DFT results

* CuAlO2 [R-3m], temperature: 300, grain: 20, mass of: Cu, mass: 23.0: Boltzmann equation in PET-MAD, on a structure that the potential relaxed and DFT didn't, with Cu's mass set to 23 MLIP-BTE ⟨κ_l⟩ at 300 K with one element assigned a different mass 64.10 W/m·K, lattice thermal conductivity along the most conductive direction at 300 K from the Boltzmann transport equation (machine-learned potential, atomic mass of one element changed) 82.41 W/m·K, lowest directional κ_L at 300 K from the phonon Boltzmann transport equation using a machine-learning interatomic potential, with one element's mass modified 54.94 W/m·K, ratio of κ_ph along the most conductive direction to that along the least conductive at 300 K with one element assigned a different mass (Boltzmann transport, ML force field) 1.50, isotopically pure κ_lat at 300 K (orientational average, phonon BTE, machine-learned force field, mass substitution on one element) 64.85 W/m·K, average fractional linewidth Γ/ω at T = 300 K from the ML-potential phonon BTE with a fictitious mass for one atomic species 0.88 %